Computed values

PBE+U predicts that CsK2Ni3F9 (space group R-3m) (remark: another spin order may be lower) has a net magnetic moment of 2.00 μB/formula unit.
r2SCAN+rVV10 gives AgInTe2 (space group Pmc21) a net magnetic moment of 0.00 μB/formula unit.
r2SCAN gives Ni2Rh (space group Cmcm) a net magnetic moment of 2.69 μB/formula unit.
PBEsol gives Fe9PtNi2 (space group P4/mmm) (remark: another spin order may be lower) a net magnetic moment of 25.28 μB/formula unit.
r2SCAN+U gives elpasolite K2NaNiF6 a net magnetic moment of 3.0 μB/formula unit.
r2SCANh predicts that NaTaN2 (space group R-3m) has a net magnetic moment of 0.00 μB/formula unit.
r2SCAN+U+rVV10 predicts that Cs4MnBr6 (space group R-3c) has a net magnetic moment of 0.00 μB/formula unit.
HSE06 predicts that Li6Ni2MnSc2VMo4O16 (space group P222) (remark: the magnetic order is undecided) has a net magnetic moment of 2.00 μB/formula unit.
r2SCAN predicts that BaLaGe2 (space group Cmcm) has a net magnetic moment of 0.00 μB/formula unit.
r2SCAN gives Cr3Se4 (space group C2/m) a net magnetic moment of 10.00 μB/formula unit.
r2SCAN predicts that HfTaZn4 (space group F-43m) has a net magnetic moment of 0.00 μB/formula unit.
PBE predicts that TiVO3 (space group R-3) (remark: not the ground state) has a net magnetic moment of 1.32 μB/formula unit.
r2SCAN gives Co3ZnC (space group Pm-3m) (remark: other calculations of this phase find no net moment) a net magnetic moment of 4.61 μB/formula unit.
r2SCAN+rVV10 predicts that Li2Ti2WOF14 (space group C2) has a net magnetic moment of 0.00 μB/formula unit.
r2SCAN predicts that chalcopyrite-type CuPN2 has a net magnetic moment of 0.00 μB/formula unit.
r2SCAN+rVV10 gives BaSrTiSnO6 (space group F-43m) a net magnetic moment of 0.00 μB/formula unit.